V<sub>4</sub>CrFe (P4/mmm, tetragonal) was studied in PBEsol+DMFT, where its electronic specific-heat coefficient γ equals 11.466 mJ/(mol K²).